## Mg3PtAl3Sn2 (#189)
r2SCAN results
D(EF) with spin-orbit interaction: 0.15 per eV per atom

## WRuAl (Cmcm)
r2SCAN results
D(EF) with spin-orbit interaction: 0.37 per eV per atom
SOC-corrected cohesive energy: 6.19 eV/atom